DFT results

Compound; Symmetry; Theory; Conventional cell volume [Å³]; Number of formula units Z; Volume per atom [Å³]
CoFeP; F-43m, no. 216; r2SCAN; 139.2; 4; 11.60